DFT results

According to PBE, SnZnO2 [#156] has a cell volume (Z = 3) of 198.6 Å³.